First-principles data

Crystal, Space group, Theory, Bulk modulus B0 [GPa]
Y2CoNi3Si4, P-4m2, r²SCAN, 147